Simulation summary

Within PBEsol on HSE06 bands + SOC, orthorhombic Al2NP (#26) is found to have an isotropically averaged electron mobility μ_e at 300 K of 797.1 cm²/(V s), an electron mobility parallel to the applied stress at 300 K of 737.9 cm²/(V s), a mean electron mobility transverse to the applied stress at 300 K of 826.7 cm²/(V s), a hole mobility at 300 K averaged over x, y and z of 116.4 cm²/(V s), a longitudinal hole mobility μ_h (along the stress, T = 300 K) of 13.32 cm²/(V s) and an average hole mobility perpendicular to the stress at 300 K of 168.0 cm²/(V s).

tetragonal AuAlS2 (#84) was studied in PBEsol on HSE06 bands + SOC, where its isotropically averaged electron mobility μ_e at 300 K equals 33.83 cm²/(V s), its electron mobility in the ab plane at 300 K equals 33.52 cm²/(V s), its μ_e,∥c (300 K) equals 34.43 cm²/(V s), its hole mobility at 300 K averaged over x, y and z equals 44.95 cm²/(V s), its basal-plane hole mobility at 300 K equals 35.75 cm²/(V s) and its μ_h along c at 300 K equals 63.35 cm²/(V s).